DFT results

We ran G0W0 from r2SCAN on Er1 H1 O1 Se1 in #11 (remark: 4f levels left out) and found that its calculated G0W0 band gap is 3.88 eV.